First-principles data

HfZnO3 (No. 148)
functional: AK13
effective mass of electrons: 1.95 m_e

LaAuO (P4/nmm)
functional: r²SCAN
effective mass of electrons: 0.28 m_e

HfCuLiSeS2 (No. 63)
functional: r²SCAN
effective mass of electrons: 0.61 m_e

K3YB2O6 (No. 164)
functional: r²SCAN
effective mass of electrons: 0.59 m_e

C16H2Br2F10N4 (No. 2), at 4 gigapascals
functional: AM05
remark: doubtful
effective mass of electrons: 4.65 m_e

C12H28B10Si2 (No. 12)
functional: r²SCAN+rVV10
effective mass of electrons: 4.10 m_e

Bi3K3TeS2Se3 (No. 8)
functional: SCAN
effective mass of electrons: 0.20 m_e

C19H13BrO2 (No. 4)
functional: r²SCAN+rVV10
effective mass of electrons: 4.40 m_e

AgSO4 (No. 82)
functional: r²SCAN
effective mass of electrons: 5.50 m_e

AgSr2LiO4 (No. 123)
functional: AM05
effective mass of electrons: 1.07 m_e

AlGaCoS4 (No. 91)
functional: r²SCAN
effective mass of electrons: 23.00 m_e

NaPCO (No. 148)
functional: HLE17
remark: doubtful
effective mass of electrons: 2.08 m_e